DFT results

formula  symmetry  system  experiment  method  remark  result
glassy Co<sub>45</sub>Y<sub>18</sub>Fe<sub>10</sub>B<sub>27</sub>  -  -  -  DFT (r2SCAN)  a learned potential made the glass  density (d) 6.700 g/cc; formation energy E<sub>f</sub> -0.119 eV atom⁻¹
amorphous Bi53Pb33Ta14 oxide  -  -  -  r2SCAN+rVV10  a learned potential made the glass  density (d) 8.251 g/cc; Young's modulus 38.257 GPa; average cation coordination 4.854; average nearest-neighbor bond length 2.256 Å; formation energy E<sub>f</sub> -1.623 eV atom⁻¹
TaIrSi  Pnma, orthorhombic  -  -  DFT (r2SCAN)  -  theoretical density 15.14 g/cc; decomposition energy (negative if stable) -172 meV/atom; cohesive energy of the solid 7.46 eV atom⁻¹; density of states at the Fermi energy 0.17 per eV per atom
KB<sub>3</sub>N<sub>2</sub>H<sub>12</sub>  Cmcm, orthorhombic  -  -  DFT (r2SCAN)  -  theoretical density 1.03 g/cc
Sr<sub>2</sub>CuAu<sub>3</sub>Zn<sub>4</sub>  P-4m2, tetragonal  -  -  DFT (r2SCAN)  -  theoretical density 8.77 g/cc
TlSbSe<sub>2</sub>  P2<sub>1</sub>/m, monoclinic  -  -  r2SCAN+rVV10  -  theoretical density 7.15 g/cc; cohesive energy of the solid 3.02 eV atom⁻¹
ScAs<sub>3</sub>Se<sub>6</sub>  R-3m, rhombohedral  -  -  r2SCAN+rVV10  -  theoretical density 5.47 g/cc; decomposition energy (negative if stable) 133 meV/atom; cohesive energy of the solid 3.42 eV atom⁻¹; density of states at the Fermi energy 0.02 per eV per atom
60SiO<sub>2</sub>·40MgO glass  -  -  -  a learned potential  -  mass per unit volume 2.514 g/cc; atomic density (N) 75.443 atoms/nm³; mean coordination of the cations 4.279
KTlTi<sub>2</sub>V<sub>2</sub>O<sub>10</sub>  Pna2<sub>1</sub>, orthorhombic  -  -  r2SCAN+U  -  theoretical density 4.11 g/cc; decomposition energy (negative if stable) 3 meV/atom
DyNbO4  I41/a  -  -  hybrid DFT (HSE06)  -  theoretical density 7.19 g/cc; decomposition energy (negative if stable) -99 meV/atom
FeCo3  P4/mmm  -  -  DFT (PBEsol)  not the ground state  theoretical density 9.368 g/cc; nearest-neighbor distance averaged over all atoms 2.430 Å; length of lattice vector a 3.450 Å; unit cell dimension c 6.929 Å; mean distance between the cobalt site and the 12 closest atoms 2.443 Å
45.5SiO<sub>2</sub>·19.8Al<sub>2</sub>O<sub>3</sub>·34.7HfO<sub>2</sub> glass  -  -  -  r2SCAN+rVV10  a learned potential made the glass  mass per unit volume 4.75 g/cc
Ag<sub>2</sub>CdSnSe<sub>4</sub>  P2/m, monoclinic  -  Ag2CdSnSe4 (orthorhombic, Cmc21): density = 5.821 g/cm³ (X-ray density)  DFT (r2SCAN)  -  theoretical density 7.06 g/cc; decomposition energy (negative if stable) 65 meV/atom; cohesive energy of the solid 2.88 eV atom⁻¹; density of states at the Fermi energy 0.41 per eV per atom
Cr2Co2AlGa  Aem2  2 + 2 superlattice  -  DFT (PBEsol)  -  theoretical density 7.672 g/cc; nearest-neighbor distance averaged over all atoms 2.419 Å; length of lattice vector a 7.420 Å; lattice constant b 3.709 Å; unit cell dimension c 10.02 Å; average distance between Al and its 12 nearest neighbours 2.575 Å
VWCr<sub>2</sub>  Pmma, orthorhombic  -  -  DFT (r2SCAN)  -  theoretical density 10.09 g/cc; decomposition energy (negative if stable) 22 meV/atom; cohesive energy of the solid 4.92 eV atom⁻¹; density of states at the Fermi energy 0.40 per eV per atom
55Ta<sub>2</sub>O<sub>5</sub>·7.8GeO<sub>2</sub>·37.2TeO<sub>2</sub> glass  -  -  -  r2SCAN+rVV10  a learned potential made the glass  density (d) 6.855 g/cc; Young's modulus 79.087 GPa; average cation coordination 5.309; average nearest-neighbor bond length 1.954 Å; formation energy E<sub>f</sub> -2.536 eV atom⁻¹